Crystal  Symmetry  Method  Result
SrMnPbO4  P212121  PBE+U  unit cell volume 455.6 Å³; number of atoms in the cell 28
double perovskite LiBa₂ReO₆  #225  DFT-r2SCAN  unit cell volume 536.4 Å³; number of formula units Z 4
PdAgZnIn intermetallic  #216  PET-OMat-S (machine-learned potential)  unit cell volume (16 atoms) 275.7 Å³
C4 Mo1 Si3  #156  PET-OMAD-S (machine-learned potential)  unit cell volume (Z = 1) 87.26 Å³